First-principles data

[r²SCAN+rVV10] Ba₃Sb₂ (tribarium diantimonide) (R3̄c, no. 167): cell volume (hexagonal axes, 30 atoms) = 1535 Å³
[SCAN] LiTaRuSi (F4̄3m, no. 216): unit cell volume (16 atoms) = 213.3 Å³
[HSE06] Cu₂CaGeS₂Te₂ (Fmm2, no. 42): volume of the conventional unit cell (Z = 4) = 787.0 Å³, volume per atom = 24.59 Å³
[r2SCAN] Ni₂TeBr₂ (R3m, no. 160): conventional cell volume (hexagonal axes, Z = 3) = 345.8 Å³